Computed values

Compound; Symmetry; Case; Method; Mode-averaged phonon linewidth normalized by frequency at 300 K with the r2SCAN meta-GGA [%]; off-diagonal share of the lattice thermal conductivity at 300 K from r2SCAN Boltzmann transport [%]
LiVSe₂; P6₃/mmc; temperature: 300; Boltzmann equation in r2SCAN; 2.5; 1.65